HgPu2O2 [I4/mmm]
functional: DFT (r2SCAN)
energy above hull (E_hull): 5 meV per atom
E_coh: 4.94 eV/atom
density of states at the Fermi level: 0.72 per eV per atom
bare Sommerfeld coefficient: 8.50 mJ/(mol K²)
ρ: 12.01 g/cc
energy of formation including the spin-orbit interaction: -2.418 eV/atom

ScIrPtSn [F-43m]
functional: DFT (r2SCAN)
energy above hull (E_hull): 149 meV per atom
E_coh: 5.77 eV/atom
density of states at the Fermi level: 0.58 per eV per atom
bare Sommerfeld coefficient: 5.44 mJ/(mol K²)
ρ: 13.3 g/cc
energy of formation including the spin-orbit interaction: -0.716 eV/atom